Computed values

compound  space group  system  method  result  observed
Cu3NiSe4  I-42m  -  r²SCAN  resistivity–mean free path product along the worst axis 24.0 ×10⁻¹⁶ Ω m²  -
GaV2O5  C2/c  (001) surface, ending in half a plane of V over O  r²SCAN+U  vertical relaxation of surface vanadium (negative towards the centre of the slab) -0.37 Å  -
monoclinic BaHfNa2SSe3  Cm  -  GGA-PBEsol  hole effective mass (harmonic mean over directions) 0.931 m₀; Voigt–Reuss–Hill shear modulus 12.13 GPa; Hill-averaged Young's modulus 31.73 GPa; ν_H 0.308; polycrystalline longitudinal sound velocity 2.979 km/s  -
orthorhombic K2MnS4Ti  Fddd  -  HSE  calculated minimum direct band gap 2.60 eV  -
tetragonal ordered Mg0.2Zn0.8Rh  P4/mmm  -  r²SCAN  G-modulus 79.8 GPa; Young modulus 208 GPa; Poisson ratio 0.30; crystallographic density D_x 9.79 g/cm3; B 177 GPa; universal anisotropy 0.57  -
hexagonal BaHfO9Si3  P-6c2  absolute temperature 600 K  r²SCAN  phonon thermal conductivity along the a axis 1.4 W/mK; b-axis lattice thermal conductivity 1.4 W/mK; κ_L along c 2.0 W/mK  -
orthorhombic Co2In5Sr  Immm  -  r²SCAN  avg. Bader charge (Sr) 1.40 e; avg. Bader charge (Co) -0.42 e; avg. Bader charge (In) -0.11 e  -
rhombohedral LaN3W  R3c  absolute temperature 300 K  r²SCAN  cutoff frequency for 50% of the phonon heat transport in 100 nm grains 107 cm-1; cutoff frequency for 90% of the phonon heat transport in 100 nm grains 373 cm-1  -
orthorhombic RhSiTa  Pnma  -  r²SCAN  avg. Bader charge (Ta) 1.32 e; avg. Bader charge (Rh) -1.17 e; avg. Bader charge (Si) -0.15 e  -
rhombohedral Li2O3Re  R-3c  -  r²SCAN shifted to the HSE06 gap  calculated blueshift of the absorption onset from the bandgap 0.26 eV; direct absorption onset at α = 10 μm⁻¹ 2.86 eV; α at 589 nm (direct transitions only) 0.00 per μm; maximum theoretical PV efficiency for a 0.5-micrometer-thick absorber (direct absorption only) 6.4 %  -
cubic AuGaMg  F-43m  -  r²SCAN  absorptive part of the interband relative permittivity at 0.5 eV 15; absorptive part of the interband relative permittivity at 0.75 eV 17; absorptive part of the interband relative permittivity at 1 eV 39; absorptive part of the interband relative permittivity at 1.25 eV 32; absorptive part of the interband relative permittivity at 1.5 eV 17; absorptive part of the interband relative permittivity at 2 eV 5.4  -
tetragonal BiNa  P4/mmm  -  r²SCAN+rVV10  calculated E_g (with SOC) 0.00 eV  band gap = 0 eV (L1_0, a metal, no gap)